Simulation summary

GdTe₂ in P4/nmm by GGA-PBEsol → cell volume 170.2 Å³, number of atoms in the cell 6
Mo5WH6 in P-62m by HSE → cell volume (12 atoms) 102.9 Å³
Al₂B₄SbAs₅ in Cm by r²SCAN → conventional cell volume (Z = 2) 415.6 Å³
ScAg₂O₄ in I4₁/a by GGA-PBEsol → conventional cell volume (28 atoms) 317.5 Å³, volume per atom 11.34 Å³